Compound; Space group; Functional; Lowest q = 0 optical phonon frequency ν_opt (minus sign if imaginary) [1/cm]
orthorhombic Fe2Co; Cmmm; MACE-MPA-0 (machine-learned potential); 143.8
monoclinic HfGe3S2Se6; Pm; rVV10; 18.35